Calculated properties

compound & space group & method & electric field gradient (EFG) V$_{zz}$ at tin nuclei [×10²¹ V/m²] & electric field gradient asymmetry η at the tin nucleus \\
\hline
Ca$_{2}$SnTe$_{4}$ & #62 & r²SCAN+rVV10 & -1.36 & 0.19 \\